cubic Hf3 Pt1 (space group Pm-3n, cubic) was studied in SevenNet-l3i5 (machine-learned potential), where its formation energy from the elements equals -0.5 eV per atom.

tetragonal Au2 Si2 Y1 (space group I4/mmm, tetragonal) was studied in DFT-LDA, where its formation energy from the elements equals -0.7 eV per atom.

Within r2SCAN+rVV10, orthorhombic C4H4N2NiO10V4 (space group Cmcm, orthorhombic) is found to have a formation energy from the elements of -1.5 eV per atom.

Within r2SCAN+rVV10, rhombohedral S4 Sb3 (space group R-3m, rhombohedral) is found to have a formation energy from the elements of -0.2 eV per atom.

Within r2SCAN+rVV10, RbSrPSe4 (space group P21/m) is found to have a formation energy from the elements of -1.2 eV per atom.

hexagonal Mo1 Se3 Te1 W1 (space group P-6m2, hexagonal) was studied in r2SCAN+rVV10, where its formation energy from the elements equals -0.5 eV per atom.

tetragonal Ga2 H3 Nb1 Sb1 Ti8 (space group P4/mmm, tetragonal) was studied in DFT (PBEsol), where its formation energy from the elements equals -0.4 eV per atom.

Ag2SiSe2Te (space group Cmc21) was studied in PET-OMat-S (machine-learned potential), where its formation energy from the elements equals -0.2 eV per atom.